Pb2Hg2SSe3 (P3m1) by r²SCAN → unit cell volume (8 atoms) 265.8 Å³
Ag3Zr2F14 (P-1) by r²SCAN → cell volume (Z = 1) 283.1 Å³, volume per atom 14.90 Å³
TiNbO3 (R3c) by r2SCAN+U → volume of the conventional unit cell (hexagonal axes) 337.2 Å³, number of formula units Z 6
RbBCl3 (Pnnm) by r2SCAN+rVV10 → unit cell volume (20 atoms) 483.6 Å³
wurtzite boron monoarsenide (P6_3mc) by r²SCAN → volume of the unit cell (Z = 2) 54.69 Å³
GaAlO3 (R3c) by GGA-PBEsol → unit cell volume (hexagonal axes) 273.4 Å³, number of formula units Z 6
SrAu4CuGa2 (R-3m) by r²SCAN → cell volume (hexagonal axes, Z = 3) 469.9 Å³, volume per atom 19.58 Å³
barium chromate(V) (R-3m) by DFT-LDA → conventional cell volume (hexagonal axes, 39 atoms) 576.6 Å³
Ge (Ia-3) by GFN1-xTB (tight binding) → volume of the conventional unit cell (16 atoms) 361.0 Å³
LaIn (Imma) by r²SCAN → volume of the conventional unit cell (8 atoms) 242.8 Å³
thortveitite (scandium pyrosilicate) (C2/m) by r²SCAN → unit-cell volume 253.1 Å³, number of atoms in the cell 22
Hf7Sn8GeO32 (Fmmm) by r2SCANh → unit cell volume 2312 Å³, number of formula units Z 4
NaCl-type zirconium monosulfide by LAK → volume of the unit cell (8 atoms) 147.5 Å³
orthorhombic BeSiN2 (Pna21) by HSE → unit-cell volume (16 atoms) 132.5 Å³
Sc4InN5 (I4/mmm) by GGA-PBE → unit-cell volume 237.2 Å³, number of formula units Z 2, volume per atom 11.86 Å³
AuAl3P4 (P3m1) by SG4 → unit-cell volume (8 atoms) 162.5 Å³
Cr3Mn3Zn2C2 (P4mm) by MACE-MPA-0 (machine-learned potential) → volume of the conventional unit cell (Z = 1) 115.7 Å³
lead ferrotantalate (P4/mmm) by GGA-PBEsol (remark: not the ground state) → volume of the unit cell (Z = 1) 125.1 Å³
Cs2KNaAu2As2 (Pm) by r²SCAN → cell volume 267.4 Å³, number of formula units Z 1, volume per atom 33.42 Å³
ZnGaNO (Pca2_1) by GGA-PBEsol → unit cell volume (Z = 4) 185.7 Å³, volume per atom 11.61 Å³
Ba2La2NiAs4 (P-6m2) by r²SCAN → unit cell volume 268.4 Å³, number of atoms in the cell 9
rocksalt caesium chloride (Fm-3m) by r²SCAN → unit cell volume 343.4 Å³, number of atoms in the cell 8
TiMoS3Se (P3m1) by PBE+D3(BJ) → conventional cell volume 110.3 Å³, number of atoms in the cell 6
NaBa4SiS4 (I-4) by r2SCANh → unit cell volume (Z = 8) 2534 Å³